First-principles data

[r2SCAN meta-GGA] Ti6Sr2O11N2 in #8: E_hull = 41 meV per atom, atomisation energy per atom = 6.53 eV atom⁻¹, D_calc = 4.23 g/cc
[r2SCAN meta-GGA] CaSr2O3 in #70: E_hull = 26 meV per atom, atomisation energy per atom = 5.40 eV atom⁻¹, D_calc = 4.55 g/cc
[r2SCAN+rVV10] C8H5N5 in #2: E_hull = 326 meV per atom, atomisation energy per atom = 5.24 eV atom⁻¹, D_calc = 1.43 g/cc
[r2SCAN+rVV10] In2SrI4 in #12: E_hull = 40 meV per atom, atomisation energy per atom = 2.96 eV atom⁻¹, D_calc = 4.69 g/cc, DFT+SOC formation energy = -1.074 eV atom⁻¹
[r2SCAN+rVV10] AuLaS2 in #12: E_hull = 141 meV per atom, atomisation energy per atom = 5.05 eV atom⁻¹, D_calc = 6.05 g/cc, DFT+SOC formation energy = -1.486 eV atom⁻¹
[r2SCAN+rVV10] Er2HoCs3S6 in #12 (remark: 4f levels left out): E_hull = 3 meV per atom, D_calc = 5.38 g/cc
[r2SCAN meta-GGA] Ba2SrIn in I-4: E_hull = 54 meV per atom, atomisation energy per atom = 2.36 eV atom⁻¹, D_calc = 4.07 g/cc
[r2SCAN meta-GGA] V2CsSbO8 in #147: E_hull = 6 meV per atom, atomisation energy per atom = 5.21 eV atom⁻¹, D_calc = 3.85 g/cc, DFT+SOC formation energy = -2.261 eV atom⁻¹
[r2SCAN+rVV10] Fr2NaAcCl6 in Fm-3m: E_hull = 28 meV per atom, D_calc = 4.41 g/cc, DFT+SOC formation energy = -2.508 eV atom⁻¹
[r2SCAN meta-GGA] BiAg2O3 in #34: E_hull = 0.0 meV per atom, atomisation energy per atom = 3.40 eV atom⁻¹, D_calc = 8.60 g/cc, DFT+SOC formation energy = -0.559 eV atom⁻¹
[r2SCAN+rVV10] FeSn2(CN)6 in P-3: E_hull = 249 meV per atom, atomisation energy per atom = 5.58 eV atom⁻¹, D_calc = 3.25 g/cc, DFT+SOC formation energy = 0.212 eV atom⁻¹
[r2SCAN+U] NiNaHP2O7 in #2: E_hull = 0.0 meV per atom, D_calc = 3.36 g/cc
[r2SCAN+rVV10] HgUBr3 in R-3: E_hull = 147 meV per atom, atomisation energy per atom = 3.51 eV atom⁻¹, D_calc = 6.17 g/cc, DFT+SOC formation energy = -1.222 eV atom⁻¹
[r2SCAN+U] NiNb3P6O24 in #1: E_hull = 12 meV per atom, D_calc = 3.22 g/cc
[r2SCAN+rVV10] C3H9AlCl3P in #11: E_hull = 0.0 meV per atom, atomisation energy per atom = 3.89 eV atom⁻¹, D_calc = 1.56 g/cc
[r2SCAN meta-GGA] BaTeO3 in #14: E_hull = 7 meV per atom, atomisation energy per atom = 4.66 eV atom⁻¹, D_calc = 5.29 g/cc, DFT+SOC formation energy = -2.080 eV atom⁻¹
[r2SCAN+rVV10] PbTl2LiBr5 in #36: E_hull = 17 meV per atom, atomisation energy per atom = 3.03 eV atom⁻¹, D_calc = 6.05 g/cc, DFT+SOC formation energy = -1.085 eV atom⁻¹
[r2SCAN+U] CoMgLa2O6 in #148: E_hull = 0.0 meV per atom, D_calc = 6.62 g/cc
[r2SCAN+rVV10] Bi2YNa3Se6 in #12: E_hull = 2 meV per atom, atomisation energy per atom = 3.66 eV atom⁻¹, D_calc = 5.59 g/cc, DFT+SOC formation energy = -1.182 eV atom⁻¹
[r2SCAN+rVV10] C6N2Se2S2Cl2 in #14: E_hull = 294 meV per atom, atomisation energy per atom = 4.81 eV atom⁻¹, D_calc = 2.87 g/cc
[r2SCAN+U] Ra2ScNpO6 in Fm-3m: E_hull = 0.0 meV per atom, D_calc = 8.74 g/cc
[r2SCAN meta-GGA] Li6Ru2O7 in P-1: E_hull = 23 meV per atom, atomisation energy per atom = 4.55 eV atom⁻¹, D_calc = 4.25 g/cc
[r2SCAN+rVV10] C4H8CuN2O6 in #14: E_hull = 155 meV per atom, atomisation energy per atom = 4.53 eV atom⁻¹, D_calc = 1.88 g/cc
[r2SCAN+rVV10] C16H18Br2N2Zn in P21/m: E_hull = 152 meV per atom, atomisation energy per atom = 4.74 eV atom⁻¹, D_calc = 1.84 g/cc